| Crystal | Symmetry | Theory | Result |
|---|---|---|---|
| As1 Mn1 Ru1 | Pnma | DFT (r2SCAN) | unit-cell volume (Z = 4) 180.0 Å³ |
| S1 Te5 Zr3 | P3m1 | PBE+D3(BJ) | cell volume (Z = 1) 245.9 Å³; volume per atom 27.33 Å³ |
| tin(IV) oxide | I-42d | PBE+D3(BJ) | conventional cell volume 259.2 Å³; number of formula units Z 4; volume per atom 21.60 Å³ |
| Co2 Ga1 Sm2 | Immm | DFT (r2SCAN) | cell volume V (Z = 2) 196.5 Å³ |
| Rb2NaZnF6 | Fm-3m | PET-MAD-S 1.6 (machine-learned potential) | unit cell volume (Z = 4) 592.9 Å³ |
| half-Heusler ScNiSb | - | DFT (PBE) | volume of the conventional unit cell (12 atoms) 227.9 Å³ |
| LaPt | Cmcm | r²SCAN+D3 | conventional cell volume 198.7 Å³; number of formula units Z 4 |
| Ga5 Hf3 | Pmmm | DFT (r2SCAN) | volume of the unit cell (Z = 1) 140.2 Å³ |
| Be1 Cd3 S2 Se2 | R3m | DFT (r2SCAN) | conventional cell volume (hexagonal axes, Z = 3) 582.5 Å³ |
| magnesium hafnate | C2/m | MACE-MPA-0 (machine-learned potential) | volume of the conventional unit cell 256.6 Å³; number of formula units Z 4; volume per atom 12.83 Å³ |
| F2 S3 Sn1 Sr2 | Pnma | hybrid DFT (HSE06) | unit cell volume (Z = 4) 678.7 Å³; volume per atom 21.21 Å³ |
| B2 Ba3 O9 W1 | R3m | DFT (r2SCAN) | conventional cell volume (hexagonal axes, Z = 3) 618.3 Å³; volume per atom 13.74 Å³ |
| Mn5 Pt3 Sb4 | P-43m | DFT (PBE) | volume of the conventional unit cell 234.8 Å³; number of atoms in the cell 12 |
| Cd4 Hg2 S1 Se1 Te4 | C222 | DFT-LDA | cell volume V 737.3 Å³; number of atoms in the cell 24 |
| CaF2-type nickel disilicide | - | SG4 | conventional cell volume (12 atoms) 156.3 Å³; volume per atom 13.03 Å³ |
| CaNiCuSi | P-6m2 | DFT (PBEsol) | unit cell volume 135.3 Å³; number of formula units Z 2 |